DFT results

Q: What does HSE give for Cl_i at the C49-TiSi₂(010)/Si(001) interface (1.69×10¹⁴ cm⁻²) (remark: another sort of site lies lower; a lone dopant may differ; an idealized interface; the same calculation in r2SCAN failed its lab check)?
A: The electron barrier height is 0.75 eV and the Schottky barrier height to p-type material, φ_Bp is 0.40 eV.

Q: What does r2SCAN+rVV10 give for the (110) Ag₂Ga₂SeS₃ surface in C2?
A: The surface energy σ is 0.57 J/m^2.

Q: What does r²SCAN give for Mn₄Al₃ in C2/m?
A: The ΔE_f is -0.17 eV/atom.

Task: estimate the r2SCAN+rVV10 result for the (11-2) La₆SiSe₃S₂ surface in C2/m (outermost layer La₆SiSe₃S₂, subsurface La₆SiSe₃S₂).
Answer: direction-averaged surface stress (tensile positive) 1.0 N/m

Q: What does r2SCAN+rVV10 with HSE06 band edges give for Cmcm BaPdS2(010) on P-3m1 Hf2N2S(01-11)?
A: The band offset VBM(BaPdS₂) − VBM(Hf₂N₂S) is 0.177 eV and the band offset CBM(BaPdS₂) − CBM(Hf₂N₂S) is -0.371 eV.

Q: What does r²SCAN give for Sr3ZrO5 in Pnma?
A: The magnetic moment is 0.00 μB per atom.

Q: What does r2SCAN+rVV10 give for C₁₂H₈O₂S in P2₁?
A: The shear modulus μ is 5.4 GPa, the Young's modulus E is 14.0 GPa, the Poisson ratio is 0.29, the crystallographic density D_x is 1.50 g/cm³, the inverse volume compressibility is 10.2 GPa and the universal anisotropy index (5G_V/G_R + K_V/K_R − 6) is 1.2.

Q: What does r²SCAN give for Sc₄NiRh₃ in P4/mmm?
A: The intraband plasma frequency is 4.41 eV, the √⟨v_F²⟩ is 5.06 ×10⁵ m/s, the ρλ is 14.0 ×10⁻¹⁶ Ω m², the minimum plasma frequency is 3.74 eV, the maximum plasma energy ħω_p is 5.51 eV and the ρλ along the most favorable axis is 9.73 ×10⁻¹⁶ Ω m².

Task: estimate the r²SCAN result for Cs₂RbIrO₄ in I-4m2.
Answer: closest Ir–O contact distance 1.85 Å, closest Cs–O contact distance 2.94 Å and closest Rb–O contact distance 3.11 Å

Q: What does r2SCAN+rVV10 with HSE06 band edges give for a tetragonal magnesium fluoride (100)/cubic hafnium oxide (111) heterostructure?
A: The band offset VBM(MgF₂) − VBM(HfO₂) is -3.06 eV and the band offset CBM(MgF₂) − CBM(HfO₂) is 1.14 eV.

Q: What does MACE-MPA-0 (machine-learned potential) give for Mg2Zn4S5Se in P3m1?
A: The lowest zone-center optical phonon frequency (negative if imaginary) is 37.07 cm^-1.

Q: What does r²SCAN give for TaV₂Mo₂ in R-3m?
A: The bulk elastic modulus is 224 GPa.